Computed values

triclinic Lu8 O27 Si8 (space group P1) | r²SCAN | unit-cell volume 550.4 Å³ | number of atoms in the cell 43
triclinic In2 S2 Se2 Zn1 (space group P1) | GGA-PBEsol | volume of the unit cell (Z = 1) 174.6 Å³ | volume per atom 24.95 Å³
triclinic Hf4 Lu3 Nb3 O20 (space group P-1) | r2SCANh | unit cell volume (Z = 2) 701.4 Å³ | volume per atom 11.69 Å³
tetragonal Fe1 Ga2 Se4 (space group I-4) | r²SCAN | volume of the unit cell (14 atoms) 342.3 Å³